{"formula": "ScNi6P4", "sg": "P-6m2", "xc": "PBEsol", "cell volume V (11 atoms) [Å³]": 127.8}
{"formula": "low quartz (SiO₂)", "xc": "PBE+D3(BJ)", "cell volume V (9 atoms) [Å³]": 111.5, "volume per atom [Å³]": 12.39}
{"formula": "ZnBe₂S₃", "sg": "C2", "xc": "r2SCAN+rVV10", "cell volume V [Å³]": 571.0, "number of atoms in the cell": 36}
{"formula": "rock-salt MgS", "sg": "Fm-3m", "xc": "HSEsol", "cell volume V [Å³]": 137.9, "number of atoms in the cell": 8}